First-principles data

r²SCAN run on Hf₂Zr₃Sb₃ (P6₃/mcm, no. 193) finished: antimony 5p occupation number per atom = 3.5, occupied Sb 5p band center relative to the Fermi level = -4.11 eV
r²SCAN run on CaLaGa₂ (Amm2, no. 38) finished: G = 28.6 GPa, modulus of elasticity in tension = 71.4 GPa, lateral contraction ratio ν = 0.25, crystallographic density D_x = 4.85 g/cm^3, modulus of hydrostatic compression = 47.1 GPa, universal anisotropy index (5G_V/G_R + K_V/K_R − 6) = 0.52
r²SCAN run on TlCu₂O₄ (C2/c, no. 15) finished: shortest Cu–O bond length = 1.83 angstrom, shortest Tl–O bond length = 2.32 angstrom
HSE06 run on Sr₂Eu₂Bi₂O (I4/mmm, no. 139) finished: computed E_gap = 0.65 eV
GGA-PBEsol run on CdHfF₆(001) (Fm3̄m, no. 225), 4.2 Å thick film finished: VBM depth below vacuum = 9.08 eV
r²SCAN run on CaAl2SiO6 (Cc) (remark: signs depend on the cell's orientation) finished: piezoelectric coefficient e31 = 0.01 C/m2, piezoelectric coefficient e32 = 0.12 C/m2, piezoelectric coefficient e33 = 0.31 C/m2, piezoelectric coefficient e35 = 0.06 C/m2
r²SCAN run on Ca₂AgZn (P4/mmm, no. 123) finished: intraband plasma frequency = 6.09 eV, rms band velocity at the Fermi level = 7.04 ×10⁵ m/s, ρ·λ = 10.2 ×10⁻¹⁶ Ω m², minimum plasma frequency = 5.85 eV, ω_p,max = 6.21 eV, resistivity–mean free path product along the best axis = 10.0 ×10⁻¹⁶ Ω m²
r2SCAN-L run on Mo₂IrSi₃ (P4/mmm, no. 123) finished: mean atomic volume = 13.7 Å³ per atom